Within r²SCAN, Hf₂Ti₂C₃ [C2/m] is found to have an elastic constant (C44) of 159 GPa, an elastic constant (C55) of 128 GPa, an elastic constant (C66) of 170 GPa, an elastic constant (C15) of 24.0 GPa, an elastic constant (C25) of -6.5 GPa and an elastic constant (C35) of 2.8 GPa.
Within r²SCAN, Zr₆CCl₁₄ [Cmce] is found to have an elastic constant (C44) of 22.9 GPa, an elastic constant (C55) of 23.2 GPa and an elastic constant (C66) of 12.0 GPa.
Within r²SCAN, YbPdIn₂ [Cmcm] is found to have an elastic constant (C44) of 33.5 GPa, an elastic constant (C55) of 56.9 GPa and an elastic constant (C66) of 23.9 GPa.
HfTi₅N₆ [C2/m] was studied in r²SCAN, where its elastic constant (C44) equals 207 GPa, its elastic constant (C55) equals 205 GPa, its elastic constant (C66) equals 175 GPa, its elastic constant (C15) equals -32.9 GPa, its elastic constant (C25) equals 22.0 GPa and its elastic constant (C35) equals 0.4 GPa.
BaRh2Cu [R-3m] was studied in r²SCAN, where its elastic constant (C11) equals 207 GPa, its elastic constant (C12) equals 77.1 GPa, its elastic constant (C13) equals 23.4 GPa, its elastic constant (C33) equals 120 GPa, its elastic constant (C44) equals 10.0 GPa and its elastic constant (C14) equals 2.1 GPa.
Within r²SCAN, Gd₂HfO₅ [C2/c] is found to have an elastic constant (C46) of 12.7 GPa.
Within r2SCAN+rVV10, C6H6NBr [P21/m] is found to have an elastic constant (C11) of 38.0 GPa, an elastic constant (C12) of 0.5 GPa, an elastic constant (C13) of 5.6 GPa, an elastic constant (C22) of 18.6 GPa, an elastic constant (C23) of 2.9 GPa and an elastic constant (C33) of 30.3 GPa.
TiMnAl₂ [P4/mmm] was studied in r²SCAN, where its elastic constant (C11) equals 193 GPa, its elastic constant (C12) equals 40.4 GPa, its elastic constant (C13) equals 79.1 GPa, its elastic constant (C33) equals 121 GPa, its elastic constant (C44) equals 122 GPa and its elastic constant (C66) equals 65.1 GPa.
ordered Ge₀.₅Si₀.₅ [P-3m1] was studied in r²SCAN, where its elastic constant (C11) equals 178 GPa, its elastic constant (C12) equals 45.5 GPa, its elastic constant (C13) equals 27.5 GPa, its elastic constant (C33) equals 203 GPa, its elastic constant (C44) equals 49.7 GPa and its elastic constant (C14) equals 0.9 GPa.
Within r²SCAN, Na2Pd(NO3)4 [P21/c] is found to have an elastic constant (C11) of 36.6 GPa, an elastic constant (C12) of 18.1 GPa, an elastic constant (C13) of 10.7 GPa, an elastic constant (C22) of 41.5 GPa, an elastic constant (C23) of 19.4 GPa and an elastic constant (C33) of 42.0 GPa.
CrOF [Cmcm] was studied in r2SCAN+U+rVV10 (remark: elastically unstable), where its elastic constant (C44) equals 25.0 GPa, its elastic constant (C55) equals 74.5 GPa and its elastic constant (C66) equals -6.6 GPa.
Within r2SCAN+rVV10, Zn3In2Te6 [R3] is found to have an elastic constant (C15) of -0.5 GPa.
Within r²SCAN, Mg₅CdS₆ [C2/m] is found to have an elastic constant (C44) of 51.0 GPa, an elastic constant (C55) of 51.3 GPa, an elastic constant (C66) of 53.0 GPa, an elastic constant (C15) of 2.4 GPa, an elastic constant (C25) of -2.3 GPa and an elastic constant (C35) of 0.0 GPa.
ZnMnTi(PO₄)₃ [Cc] was studied in r2SCAN+U, where its elastic constant (C11) equals 189 GPa, its elastic constant (C12) equals 89.4 GPa, its elastic constant (C13) equals 107 GPa, its elastic constant (C22) equals 241 GPa, its elastic constant (C23) equals 111 GPa and its elastic constant (C33) equals 210 GPa.
Within r²SCAN, La₂Ni₄GeP₃ [P-4m2] is found to have an elastic constant (C11) of 216 GPa, an elastic constant (C12) of 88.4 GPa, an elastic constant (C13) of 103 GPa, an elastic constant (C33) of 206 GPa, an elastic constant (C44) of 95.6 GPa and an elastic constant (C66) of 60.1 GPa.
Within r²SCAN, AgIr₅S₈ [F-43m] is found to have an elastic constant (C11) of 168 GPa, an elastic constant (C12) of 115 GPa and an elastic constant (C44) of 33.0 GPa.
Within r2SCAN+U, Ni2CrSnO6 [R3] is found to have an elastic constant (C15) of 0.6 GPa.
SrCaLaSbO₆ [P-1] was studied in r²SCAN, where its elastic constant (C24) equals 6.6 GPa, its elastic constant (C25) equals 16.8 GPa, its elastic constant (C26) equals 6.1 GPa, its elastic constant (C34) equals 8.0 GPa, its elastic constant (C35) equals -14.4 GPa and its elastic constant (C36) equals 1.3 GPa.
Fr₂NaInBr₆ [Fm-3m] was studied in r2SCAN+rVV10, where its elastic constant (C11) equals 42.0 GPa, its elastic constant (C12) equals 11.3 GPa and its elastic constant (C44) equals 10.8 GPa.
C₆H₃F₃ [C2/c] was studied in r2SCAN+rVV10, where its elastic constant (C11) equals 18.5 GPa, its elastic constant (C12) equals 15.9 GPa, its elastic constant (C13) equals 6.5 GPa, its elastic constant (C22) equals 24.1 GPa, its elastic constant (C23) equals 1.3 GPa and its elastic constant (C33) equals 18.4 GPa.
Ca4P2O [I4/mmm] was studied in r²SCAN, where its elastic constant (C11) equals 150 GPa, its elastic constant (C12) equals 21.5 GPa, its elastic constant (C13) equals 32.0 GPa, its elastic constant (C33) equals 131 GPa, its elastic constant (C44) equals 44.0 GPa and its elastic constant (C66) equals 42.7 GPa.
In₅SnSb₃Te [P1] was studied in r2SCAN+rVV10, where its elastic constant (C24) equals -6.3 GPa, its elastic constant (C25) equals 0.1 GPa, its elastic constant (C26) equals 0.1 GPa, its elastic constant (C34) equals 6.6 GPa, its elastic constant (C35) equals 0.1 GPa and its elastic constant (C36) equals 0.1 GPa.
Within r2SCAN+rVV10 and r2SCAN, InGa₂As₃ [Cc] is found to have an elastic constant (C44) of 35.6 GPa, an elastic constant (C55) of 34.9 GPa, an elastic constant (C66) of 43.5 GPa, an elastic constant (C15) of 11.9 GPa, an elastic constant (C25) of -11.5 GPa and an elastic constant (C35) of 0.2 GPa.
AgInSeS [Cc] was studied in r2SCAN+rVV10, where its elastic constant (C44) equals 19.2 GPa, its elastic constant (C55) equals 18.6 GPa, its elastic constant (C66) equals 7.7 GPa, its elastic constant (C15) equals -4.1 GPa, its elastic constant (C25) equals -0.4 GPa and its elastic constant (C35) equals -3.3 GPa.
Within r2SCAN+U+rVV10, NiRe₂O₈·4H₂O [P-1] is found to have an elastic constant (C45) of -3.1 GPa, an elastic constant (C46) of -2.9 GPa and an elastic constant (C56) of -1.4 GPa.
Within r²SCAN, Co6RhPt [P-6m2] is found to have an elastic constant (C11) of 330 GPa, an elastic constant (C12) of 200 GPa, an elastic constant (C13) of 146 GPa, an elastic constant (C33) of 418 GPa and an elastic constant (C44) of 83.3 GPa.
Ca₃Pt₂ [R-3] was studied in r²SCAN, where its elastic constant (C11) equals 83.2 GPa, its elastic constant (C12) equals 31.2 GPa, its elastic constant (C13) equals 36.0 GPa, its elastic constant (C33) equals 93.9 GPa, its elastic constant (C44) equals 20.6 GPa and its elastic constant (C14) equals -2.0 GPa.
Within r2SCAN+rVV10, C₁₆H₂₀CaO₁₂P₂ [P-1] is found to have an elastic constant (C11) of 33.1 GPa, an elastic constant (C12) of 15.7 GPa, an elastic constant (C13) of 23.7 GPa, an elastic constant (C22) of 42.0 GPa, an elastic constant (C23) of 14.9 GPa and an elastic constant (C33) of 40.2 GPa.
Within r²SCAN, Ti₂Ir₆B [Fm-3m] is found to have an elastic constant (C11) of 527 GPa, an elastic constant (C12) of 200 GPa and an elastic constant (C44) of 171 GPa.
Within r²SCAN, Al2GeS4 [C2/m] is found to have an elastic constant (C46) of -15.8 GPa.
MgFeF₅ [C2/c] was studied in r2SCAN+U, where its elastic constant (C11) equals 197 GPa, its elastic constant (C12) equals 24.7 GPa, its elastic constant (C13) equals 59.2 GPa, its elastic constant (C22) equals 168 GPa, its elastic constant (C23) equals 51.7 GPa and its elastic constant (C33) equals 132 GPa.
Within r²SCAN, Sr₂ZrNbO₆ [Fm-3m] is found to have an elastic constant (C11) of 359 GPa, an elastic constant (C12) of 86.3 GPa and an elastic constant (C44) of 65.6 GPa.